With G0W0@HSE06, we obtain for FeTaTe3 [P2_1/m, No. 11] (start: HSE06) a splitting between majority- and minority-spin conduction band edges in HSE06-based G0W0 of 0.00 eV and an exchange splitting of the valence band maximum from G0W0 on top of HSE06 of 0.00 eV.